Computed values

We ran rVV10 on BiSbAlS4Br [Cm] and found that its volume of the conventional unit cell is 386.5 Å³ and its number of formula units Z is 2.
When La2CuGeAl6 [P4mm, no. 99] is calculated with LAK, the volume of the conventional unit cell is 205.9 Å³ and the number of formula units Z is 1.
We ran r²SCAN+U on CaMnO2 [P21/m, no. 11] and found that its volume of the conventional unit cell is 196.6 Å³ and its number of formula units Z is 4.
We ran PBEsol on Ca3MgF8 [Immm, no. 71] and found that its volume of the conventional unit cell (24 atoms) is 346.4 Å³ and its volume per atom is 14.43 Å³.
When AgW3 [Fm-3m, no. 225] is calculated with PBEsol, the volume of the conventional unit cell (16 atoms) is 255.0 Å³.
When Sc4Al3 [P6/mmm] is calculated with TM, the volume of the conventional unit cell is 139.9 Å³ and the number of formula units Z is 1.
We ran LAK on thallium bismuth selenide [R-3m, no. 166] and found that its volume of the conventional unit cell (hexagonal axes, Z = 3) is 389.3 Å³ and its volume per atom is 32.44 Å³.
When AgAlTiTe4 [I-4, no. 82] is calculated with r2SCAN, the volume of the conventional unit cell (Z = 2) is 461.7 Å³.
We ran PBE+D3(BJ) on MnSnH3 [Cmcm, no. 63] and found that its volume of the conventional unit cell (20 atoms) is 179.2 Å³ and its volume per atom is 8.959 Å³.
When CdHgTe2 [P-4m2] is calculated with r2SCAN, the volume of the conventional unit cell (4 atoms) is 141.5 Å³.
We ran SevenNet-l3i5 (machine-learned potential) on Au9Sn [C2/m, no. 12] and found that its volume of the conventional unit cell (Z = 2) is 375.5 Å³.
We ran LDA on Mg2CdZn5O8 [Cm] and found that its volume of the conventional unit cell (32 atoms) is 381.8 Å³.
When NbSeS [Pm] is calculated with rVV10, the volume of the conventional unit cell is 129.7 Å³ and the number of atoms in the cell is 6.
When Cr3GaC2 [P63/mmc, no. 194] is calculated with r2SCAN, the volume of the conventional unit cell (Z = 2) is 131.0 Å³ and the volume per atom is 10.92 Å³.
When cotunnite-type SrH2 [Pnma] is calculated with LDA, the volume of the conventional unit cell (Z = 4) is 165.9 Å³.
When potassium osmate [Amm2, no. 38] is calculated with r2SCAN, the volume of the conventional unit cell (28 atoms) is 447.4 Å³.
When AuSnSb [Pbca] is calculated with PBEsol, the volume of the conventional unit cell is 593.2 Å³, the number of atoms in the cell is 24 and the volume per atom is 24.72 Å³.
We ran LDA on Zn4Si3GeN8 [P1, no. 1] and found that its volume of the conventional unit cell (16 atoms) is 164.7 Å³ and its volume per atom is 10.29 Å³.
We ran LDA on Ta3Pd2 [I4/mmm, no. 139] and found that its volume of the conventional unit cell is 160.0 Å³ and its number of formula units Z is 2.
When Ti3NbC4 [Pm-3m, no. 221] is calculated with PBEsol, the volume of the conventional unit cell is 81.68 Å³ and the number of formula units Z is 1.
We ran r2SCAN on MnPdS4 [Imma, no. 74] and found that its volume of the conventional unit cell (24 atoms) is 465.4 Å³ and its volume per atom is 19.39 Å³.
When AgCu8 [P-31m] is calculated with GFN1-xTB (tight binding), the volume of the conventional unit cell (Z = 1) is 130.5 Å³ and the volume per atom is 14.50 Å³.
When CsMnFeCl6 [P312, no. 149] is calculated with MACE-MPA-0 (machine-learned potential) (remark: not the ground state), the volume of the conventional unit cell is 294.4 Å³ and the number of formula units Z is 1.
We ran PBEsol+D3(BJ) on BaLaAgS3 [Cmcm, no. 63] and found that its volume of the conventional unit cell is 578.4 Å³ and its number of formula units Z is 4.